Compound, Symmetry, Functional, Remark, Net moment [μB per formula unit]
triclinic VSb2Se7, "P-1, no. 2", HSE06+D3, -, 0.00
cubic AlMgTlF6, "F-43m, no. 216", r²SCAN, -, 0.00
orthorhombic TiAlRbO4, "Pna21, no. 33", r²SCAN, -, 0.00
tetragonal NpRbCs2F8, "I-4m2, no. 119", r2SCAN+U, -, 2.00
hexagonal W3Nb6CsSi18N36, "P-6m2, no. 187", r²SCAN, the magnetic order is undecided, 1.00
monoclinic Zr2I3Br, "Cm, no. 8", r2SCAN+rVV10, -, 0.00
hemimorphite (Zn4Si2O7(OH)2·H2O), -, GGA-PBE, -, 0.00
ZnZr2N3, R3m, r2SCAN+rVV10, -, 0.00
NaBa3NpO6, R-3c, r²SCAN, -, 2.00
hexagonal InPdTi, "P63/mmc, no. 194", GGA-PBE, -, 0.00
Na2Sr3Pd, Cmmm, r²SCAN, -, 0.00
tetragonal IrCr5, "P4/mmm, no. 123", LDA, doubtful: the smearing may have much effect on the result, 0.00
tetragonal SnSiSe4, "I-4, no. 82", r2SCAN+rVV10, -, 0.00
orthorhombic Al3Pt, "Cmcm, no. 63", r²SCAN, -, 0.00
orthorhombic Ga2Sc3Y, "Immm, no. 71", r²SCAN, -, 1.25
triclinic RuAgCsBr3Cl3, "P1, no. 1", HSE, another spin order may be lower, 2.00
CrNbCl6, C2, r2SCAN+U+rVV10, the magnetic order is undecided, 5.00
Sr6MgCdIr2O12, R32, GGA-PBEsol, another spin order may be lower, 2.02
orthorhombic tricobalt boride (Co3B), "Pnma, no. 62", GGA-PBEsol, -, 3.40
monoclinic Cu6Ag6RuCo3, "Pm, no. 6", GGA-PBEsol, another spin order may be lower, 5.28
triclinic WCd8Hg3Se12, "P1, no. 1", r2SCAN+rVV10, -, 0.00
monoclinic Ni3CuLi4O8, "C2/m, no. 12", r2SCAN+U, -, 1.00
FeNbMo2Se8, Pmm2, r2SCAN+rVV10, -, 1.00
rhombohedral Mn2CoCuO6, "R3, no. 146", r2SCAN+U, -, 2.0